C14H15FO3S (space group P-1); r²SCAN+rVV10; ⟨q_Bader⟩(C) 0.21 e; ⟨q_Bader⟩(H) 0.09 e; ⟨q_Bader⟩(O) -1.21 e; ⟨q_Bader⟩(S) 0.06 e; ⟨q_Bader⟩(F) -0.70 e
TbRh3C (space group Pm-3m); r2SCAN; ⟨q_Bader⟩(Tb) 1.61 e; ⟨q_Bader⟩(Rh) -0.27 e; ⟨q_Bader⟩(C) -0.79 e
Ba2PdAs2O8 (space group C2/m); r2SCAN; ⟨q_Bader⟩(Ba) 1.68 e; ⟨q_Bader⟩(Pd) 0.95 e; ⟨q_Bader⟩(As) 2.76 e; ⟨q_Bader⟩(O) -1.23 e
CaAuInGa (space group Cmc21); r2SCAN; ⟨q_Bader⟩(Ca) 1.39 e; ⟨q_Bader⟩(Au) -1.33 e; ⟨q_Bader⟩(In) 0.02 e; ⟨q_Bader⟩(Ga) -0.08 e
Pd2NiVAs2 (space group Pmc2_1); r2SCAN; ⟨q_Bader⟩(V) 1.16 e; ⟨q_Bader⟩(Ni) -0.02 e; ⟨q_Bader⟩(Pd) -0.13 e; ⟨q_Bader⟩(As) -0.44 e
C20H18Br4Cl2I2N2O2 (space group P-1); r²SCAN+rVV10; ⟨q_Bader⟩(C) 0.24 e; ⟨q_Bader⟩(H) 0.10 e; ⟨q_Bader⟩(O) -1.17 e; ⟨q_Bader⟩(N) -1.33 e; ⟨q_Bader⟩(I) -0.60 e; ⟨q_Bader⟩(Br) 0.01 e
LuBaGe4N7 (space group P6_3mc); r2SCAN; ⟨q_Bader⟩(Ba) 1.51 e; ⟨q_Bader⟩(Lu) 2.14 e; ⟨q_Bader⟩(Ge) 2.04 e; ⟨q_Bader⟩(N) -1.69 e
Zn3RuY10 (space group P6_3/mmc); r2SCAN; ⟨q_Bader⟩(Ru) -3.03 e; ⟨q_Bader⟩(Zn) -1.90 e
Nb2Ti (space group I4/mmm); r2SCAN; ⟨q_Bader⟩(Ti) 0.81 e; ⟨q_Bader⟩(Nb) -0.40 e
Zr4CTe5 (space group C2/m); r²SCAN+rVV10; ⟨q_Bader⟩(Zr) 1.68 e; ⟨q_Bader⟩(C) -2.25 e; ⟨q_Bader⟩(Te) -0.89 e
FrNbBr6 (space group C2/c); r²SCAN+rVV10; ⟨q_Bader⟩(Fr) 0.87 e; ⟨q_Bader⟩(Nb) 2.18 e; ⟨q_Bader⟩(Br) -0.51 e
AgCo4Ti5 (space group P4/mmm); r2SCAN; ⟨q_Bader⟩(Ti) 1.27 e; ⟨q_Bader⟩(Co) -1.34 e; ⟨q_Bader⟩(Ag) -0.98 e
GaZn3Pt2Ca2 (space group Cm); r2SCAN; ⟨q_Bader⟩(Ca) 1.40 e; ⟨q_Bader⟩(Pt) -1.49 e; ⟨q_Bader⟩(Zn) 0.03 e; ⟨q_Bader⟩(Ga) 0.09 e
GaIrFeV (space group F-43m); r2SCAN; ⟨q_Bader⟩(V) 1.15 e; ⟨q_Bader⟩(Fe) 0.07 e; ⟨q_Bader⟩(Ir) -1.58 e; ⟨q_Bader⟩(Ga) 0.36 e
Ga2AgSr3 (space group Cmmm); r2SCAN; ⟨q_Bader⟩(Sr) 1.27 e; ⟨q_Bader⟩(Ag) -1.24 e; ⟨q_Bader⟩(Ga) -1.29 e
AuLaSi3 (space group P2/m); r2SCAN; ⟨q_Bader⟩(La) 1.52 e; ⟨q_Bader⟩(Au) -1.18 e; ⟨q_Bader⟩(Si) -0.11 e
HgFr2Te2 (space group C2/m); r²SCAN+rVV10; ⟨q_Bader⟩(Fr) 0.77 e; ⟨q_Bader⟩(Hg) 0.00 e; ⟨q_Bader⟩(Te) -0.77 e
Au2Ag2Ca (space group I4/mmm); r2SCAN; ⟨q_Bader⟩(Ca) 1.48 e; ⟨q_Bader⟩(Ag) 0.04 e; ⟨q_Bader⟩(Au) -0.78 e
CaInAs (space group P4/nmm); r²SCAN+rVV10; ⟨q_Bader⟩(Ca) 1.43 e; ⟨q_Bader⟩(In) 0.09 e; ⟨q_Bader⟩(As) -1.52 e
La2RhAl3 (space group R-3m); r2SCAN; ⟨q_Bader⟩(La) 1.14 e; ⟨q_Bader⟩(Rh) -1.84 e; ⟨q_Bader⟩(Al) -0.14 e
AlGa2Rh3 (space group P4/mmm); r2SCAN; ⟨q_Bader⟩(Rh) -1.14 e; ⟨q_Bader⟩(Ga) 0.66 e; ⟨q_Bader⟩(Al) 2.09 e
NHS2O4Cl2 (space group P2_1/c); r²SCAN+rVV10; ⟨q_Bader⟩(N) -1.56 e; ⟨q_Bader⟩(H) 0.55 e; ⟨q_Bader⟩(S) 3.35 e; ⟨q_Bader⟩(Cl) -0.19 e; ⟨q_Bader⟩(O) -1.33 e
thallium aluminum molybdate (TlAlMo2O8) (space group P-3m1); r2SCAN; ⟨q_Bader⟩(Tl) 0.87 e; ⟨q_Bader⟩(Al) 2.62 e; ⟨q_Bader⟩(Mo) 2.75 e; ⟨q_Bader⟩(O) -1.12 e
Ni3MnHf2 (space group P6_3/mmc); r2SCAN; ⟨q_Bader⟩(Hf) 1.37 e; ⟨q_Bader⟩(Mn) -0.03 e; ⟨q_Bader⟩(Ni) -0.90 e